Calculated properties

Heusler AlAu2Mn; PBE; magnetic moment per formula unit: 3.91 μB
AgBi3 (space group R-3m); r2SCAN+rVV10; magnetic moment: 0.00 μB/formula unit